Computed values

CoBe2Al3 [C2/m] | r²SCAN | calculated density: 3.76 g/cm³ | energy relative to competing phases: 113 meV/atom | crystal binding energy relative to isolated atoms: 4.03 eV/atom | density of states at the Fermi energy: 0.32 per eV per atom
LiIO4 (lithium periodate) [I-4], spin polarisation off | r²SCAN | calculated density: 2.87 g/cm³ | crystal binding energy relative to isolated atoms: 3.02 eV/atom
Cs3Ta(O2)4 (cesium tetraperoxotantalate) [I-42m] | r²SCAN | calculated density: 5.13 g/cm³ | energy relative to competing phases: 94 meV/atom | crystal binding energy relative to isolated atoms: 4.30 eV/atom
Ba2SrNbO5(OH) [P1] | r²SCAN | calculated density: 5.46 g/cm³ | energy relative to competing phases: 27 meV/atom | crystal binding energy relative to isolated atoms: 5.74 eV/atom
Ti2WMoS10 [Pmn21] | rev-vdW-DF2 | calculated density: 4.39 g/cm³
K2Mn5O10 [C2/m] | r²SCAN | calculated density: 4.43 g/cm³ | energy relative to competing phases: 5 meV/atom | crystal binding energy relative to isolated atoms: 4.80 eV/atom
millerite (NiS) [R3m] | r²SCAN | calculated density: 5.43 g/cm³ | crystal binding energy relative to isolated atoms: 4.26 eV/atom | density of states at the Fermi energy: 0.38 per eV per atom; vs lab value: density = 5.5 g/cm³ (rhombohedral), cohesive energy = 4.12 eV per atom (millerite)
ZrAu2Zn [Fm-3m] | GGA-PBE | calculated density: 12.57 g/cm³ | energy relative to competing phases: -15 meV/atom | crystal binding energy relative to isolated atoms: 3.84 eV/atom | density of states at the Fermi energy: 0.41 per eV per atom
gamma-copper(I) bromide [F-43m] | r2SCAN+rVV10 | calculated density: 5.38 g/cm³ | crystal binding energy relative to isolated atoms: 3.11 eV/atom; vs lab value: density = 5 g/cm³, cohesive energy = 134.8 kcal/mol, or 2.923 eV per atom (298 K)
NaCuZnS2 [P3m1] | GGA-PBE | calculated density: 3.81 g/cm³ | energy relative to competing phases: 33 meV/atom | crystal binding energy relative to isolated atoms: 3.08 eV/atom
AgAuS [Cmcm] | r²SCAN | calculated density: 8.92 g/cm³ | energy relative to competing phases: 12 meV/atom | crystal binding energy relative to isolated atoms: 3.21 eV/atom; vs lab value: AgAuS (petrovskaite): density = 9.44 g/cm³ (X-ray density)
ordered Zr0.5Ti0.5C [P4/nmm], superlattice, 2/2 stacking | GGA-PBEsol | calculated density: 5.930 g/cm³ | nearest-neighbor distance averaged over all atoms: 2.160 Å | a-axis length: 3.194 Å | c-axis lattice parameter: 8.954 Å | average distance from Zr to its 6 nearest neighbors: 2.281 Å | average distance from Ti to its 6 nearest neighbors: 2.223 Å
Rb2IF [P4/mmm] | GGA-PBEsol | calculated density: 3.333 g/cm³ | nearest-neighbor distance averaged over all atoms: 3.403 Å | average distance from I to its 6 nearest neighbors: 3.404 Å | average distance from F to its 6 nearest neighbors: 3.404 Å
LuCuSe2 [P21/c] | r2SCAN+rVV10 | calculated density: 8.22 g/cm³ | energy relative to competing phases: 39 meV/atom | crystal binding energy relative to isolated atoms: 4.86 eV/atom; vs lab value: LuCuSe2 (trigonal, P-3): density = 7.35 g/cm³ (X-ray)
Na3AgTe2 [Ibam] | rev-vdW-DF2 | calculated density: 3.72 g/cm³
Be11Al2C7 [R3m] | r²SCAN | calculated density: 2.60 g/cm³ | energy relative to competing phases: 43 meV/atom | crystal binding energy relative to isolated atoms: 5.35 eV/atom